Calculated properties

Ta2NbMo3 (space group R-3m) / GGA-PBEsol / volume of the conventional unit cell (hexagonal axes, 18 atoms) 306.1 Å³ / volume per atom 17.01 Å³
rocksalt stannous sulfide (space group Fm-3m, No. 225) / GGA-PBE / cell volume (Z = 4) 203.9 Å³ / volume per atom 25.48 Å³
thorium titanate (space group C2/m, No. 12) / r²SCAN / unit cell volume (Z = 2) 232.0 Å³
Ba2ZrTiO6 (space group Fm-3m, No. 225) / GGA-PBEsol / unit-cell volume 542.2 Å³ / number of formula units Z 4 / volume per atom 13.56 Å³